DFT results

We ran r²SCAN on Cs2GeSi [Ibca] and found that its ρ is 3.97 g/cm³, its ΔE vs. competing phases is 19 meV atom⁻¹ and its atomization energy per atom is 2.70 eV atom⁻¹.